Calculations on C16H17CuNO4S (P-1, No. 2) with hybrid DFT (HSE06) yield a calculated band gap of 3.01 eV.